compound & space group & functional & unit cell volume [Å³] & number of atoms in the cell \\
\hline
scheelite-type BaWO$_4$ & #88 & PBE & 416.6 & 24 \\